Within PET-MAD-S 1.6+D3(BJ) (machine-learned potential), Li3PTeSe3 (Cm) is found to have a unit cell volume of 378.4 Å³ and a number of atoms in the cell of 16. Within DFT (PBEsol), Pb2ZrSnO6 (P4/mmm, tetragonal) is found to have a unit cell volume of 138.9 Å³ and a number of atoms in the cell of 10. Within r2SCAN meta-GGA, MgAl2GeAs4 (I-4, tetragonal) is found to have a unit cell volume of 379.5 Å³, a number of atoms in the cell of 16 and a volume per atom of 23.72 Å³. Within r2SCAN+U, Mg7Fe3O10 (P-1, triclinic) is found to have a unit cell volume of 192.2 Å³ and a number of formula units Z of 1.